First-principles data

formula & space group & theory & result \\
\hline
TiZrSb & I4/mmm & DFT-HSE06 & cell volume V 248.7 Å³; number of atoms in the cell 12 \\
AlP & P4_2/mnm & SevenNet-0 (machine-learned potential) & cell volume V (Z = 4) 170.3 Å³ \\
Ti2TcAl & P4/mmm & DFT-r2SCAN & cell volume V 61.88 Å³; number of atoms in the cell 4 \\
C6H16N6O10Zn & C2/c & r²SCAN+rVV10 & cell volume V 1376 Å³; number of formula units Z 4; volume per atom 8.820 Å³ \\
PdNi2Al & P4/mmm & BLYP & cell volume V (4 atoms) 52.76 Å³ \\
Ca3Ga & Fm-3m & DFT (LDA) & cell volume V (16 atoms) 453.2 Å³ \\
Ca6SO2Cl6 & P-31m & r²SCAN+D3(BJ)-ATM & cell volume V (Z = 1) 338.4 Å³; volume per atom 22.56 Å³ \\
La2Pd2Si & Immm & DFT-PBEsol & cell volume V 215.1 Å³; number of atoms in the cell 10; volume per atom 21.51 Å³ \\
β-Ti & - & MS2 & cell volume V 34.31 Å³; number of atoms in the cell 2 \\
Mg2AsN3 & Cmc2_1 & DFT-r2SCAN & cell volume V 287.3 Å³; number of atoms in the cell 24; volume per atom 11.97 Å³ \\
BaIr & P6_3/mmc & TM & cell volume V 118.1 Å³; number of atoms in the cell 4 \\
TiMo5PtAl & Pmm2 & DFT-HSE06 & cell volume V (Z = 1) 121.5 Å³ \\
Ti3Ta3C4 & P3m1 & DFT-PBEsol & cell volume V 125.8 Å³; number of atoms in the cell 10 \\
B2NAs & C2/m & DFT-PBE & cell volume V 181.6 Å³; number of atoms in the cell 16; volume per atom 11.35 Å³ \\
IrSi7O16 & C2 & r²SCAN0 & cell volume V 730.6 Å³; number of formula units Z 2 \\
WTi3C4 & I4/mmm & DFT (LDA) & cell volume V (16 atoms) 156.1 Å³; volume per atom 9.759 Å³ \\